Simulation summary

Crystal & Space group & Case & Functional & Remark & Result \\
\hline
CdHgZnS3 & Imm2 & - & DFT-PBEsol & - & orientationally averaged effective hole mass (harmonic average) 0.213 m_0; arithmetic mean of the Voigt and Reuss shear moduli 20.84 GPa; polycrystalline Young's modulus (Hill) 56.57 GPa; ν$_{H}$ 0.357; longitudinal sound velocity v$_{l}$ (polycrystalline) 4.049 km s⁻¹ \\
LuSr$_{2}$AsO$_{6}$ & C2/m & - & DFT-PBEsol & doubtful & orientationally averaged effective hole mass (harmonic average) 2.187 m_0 \\
PdCsI$_{3}$ & C2/m & - & DFT (LDA) & - & orientationally averaged effective hole mass (harmonic average) 1.290 m_0 \\
SnCaCs$_{2}$O$_{4}$ & P1 & - & DFT-PBEsol & doubtful & orientationally averaged effective hole mass (harmonic average) 5.327 m_0 \\
In2S3 & R-3c & +1.8% shear strain between [11-20] and [1-100] & GLLB-SC & - & orientationally averaged effective hole mass (harmonic average) 0.741 m_0 \\
C7Cl5N & Pc & - & HSE06+D3 & doubtful & orientationally averaged effective hole mass (harmonic average) 3.233 m_0 \\
Li$_{2}$KAs & R-3m & - & DFT (LDA) & - & orientationally averaged effective hole mass (harmonic average) 0.304 m_0 \\
GaVO4 & F-43m & - & DFT-HSE06 & doubtful & orientationally averaged effective hole mass (harmonic average) 2.738 m_0 \\
Ag$_{4}$SiGeS$_{6}$ & Cm & at 2 GPa & TPSS & - & orientationally averaged effective hole mass (harmonic average) 0.955 m_0 \\
Cs2RbIrH6 & Fm-3m & - & r2SCAN+D3(BJ)-ATM & doubtful & orientationally averaged effective hole mass (harmonic average) 8.021 m_0 \\
C$_{7}$H$_{6}$N$_{4}$Te & P-1 & - & HSE06+D3(BJ) & doubtful & orientationally averaged effective hole mass (harmonic average) 2.497 m_0 \\
NaCu2VS4 & P-42m & on the lattice of NaCu2VSe4 & DFT-r2SCAN & doubtful & orientationally averaged effective hole mass (harmonic average) 0.890 m_0 \\
Sn2TeO5 & P-421c & - & MS-B86bl & - & orientationally averaged effective hole mass (harmonic average) 4.113 m_0 \\
H$_{2}$MgF$_{4}$ & C2/m & - & r2SCAN-L & doubtful & orientationally averaged effective hole mass (harmonic average) 3.252 m_0 \\
CdCaPH & P6$_{3}$mc & +2% biaxial strain in the (0001) plane, other dimensions held & DFT-HSE06 & doubtful: two programs disagree under PBEsol & orientationally averaged effective hole mass (harmonic average) 0.867 m_0 \\
Mg2Hg2TeSe3 & Fmm2 & - & DFT-PBEsol & - & orientationally averaged effective hole mass (harmonic average) 0.175 m_0; arithmetic mean of the Voigt and Reuss shear moduli 13.80 GPa; polycrystalline Young's modulus (Hill) 37.64 GPa; maximum phonon frequency at Γ (simulation cell) 275.7 cm-1; MgHgTe$_{2}$–MgHgSe$_{2}$ mixing energy (P-4m2 endmembers as reference) 6.232 meV/atom; ν$_{H}$ 0.363 \\
ZrNa$_{2}$K$_{2}$S$_{3}$Se & Cm & - & DFT-r2SCAN & doubtful & orientationally averaged effective hole mass (harmonic average) 3.784 m_0 \\
In$_{2}$TlCsBr$_{4}$ & P2/m & - & WC & doubtful & orientationally averaged effective hole mass (harmonic average) 1.171 m_0 \\
C10H8N6 & P21 & at 1 GPa & DFT (LDA) & - & orientationally averaged effective hole mass (harmonic average) 5.588 m_0 \\
Mg$_{7}$CdS$_{6}$Se$_{2}$ & P3m1 & +2% biaxial strain in the (0001) plane & DFT-PBEsol & - & orientationally averaged effective hole mass (harmonic average) 0.668 m_0; E$_{strain}$ 5.363 meV/atom; mean in-plane stress σ$_{∥}$ (positive = tensile) 1.841 GPa \\
Zn$_{3}$Sn$_{3}$Se$_{5}$Te & P3m1 & - & TASK & - & orientationally averaged effective hole mass (harmonic average) 0.767 m_0 \\
BaFBr & P4/nmm & on the lattice of BaFCl & DFT-PBEsol & - & orientationally averaged effective hole mass (harmonic average) 0.973 m_0 \\
TaIn$_{2}$AsO$_{8}$ & Cmmm & - & r2SCAN+D3(BJ) & - & orientationally averaged effective hole mass (harmonic average) 1.900 m_0 \\
ordered PtI$_{0.75}$Br$_{1.25}$ & P1 & - & r2SCAN+SOC & doubtful & orientationally averaged effective hole mass (harmonic average) 1.850 m_0 \\
ScTlGeCl6 & P312 & - & DFT-PBEsol & - & orientationally averaged effective hole mass (harmonic average) 2.748 m_0; arithmetic mean of the Voigt and Reuss shear moduli 6.10 GPa; polycrystalline Young's modulus (Hill) 16.50 GPa; C11 36.44 GPa; C12 24.72 GPa \\
MnHgMg$_{2}$Te$_{4}$ & P3m1 & - & WC & not the ground state & orientationally averaged effective hole mass (harmonic average) 0.233 m_0; maximum site-projected spin moment 4.173 μ_B \\
SiH$_{3}$BrClF & Pnma & - & r2SCAN+rVV10 & doubtful & orientationally averaged effective hole mass (harmonic average) 3.245 m_0 \\
LuAlO3 & R3m & on the lattice of BiAlO3 & rSCAN & - & orientationally averaged effective hole mass (harmonic average) 1.036 m_0; 50th-percentile optical transition energy 9.347 eV \\
Cd$_{3}$HgSe$_{2}$Te$_{2}$ & Cmm2 & - & mTASK & - & orientationally averaged effective hole mass (harmonic average) 0.243 m_0 \\
InGaZnO4 & R3m & +3% biaxial strain in the (11-20) plane & GAM & - & orientationally averaged effective hole mass (harmonic average) 1.089 m_0; E$_{strain}$ 15.02 meV/atom; mean in-plane stress σ$_{∥}$ (positive = tensile) 6.896 GPa \\
KAlSe2 & I4/mcm & +2.4% biaxial strain in the (001) plane & DFT-PBEsol & doubtful & orientationally averaged effective hole mass (harmonic average) 1.239 m_0 \\
AgH$_{4}$C$_{2}$N$_{3}$Te$_{2}$ & P2$_{1}$/c & - & DFT (LDA) & - & orientationally averaged effective hole mass (harmonic average) 1.161 m_0 \\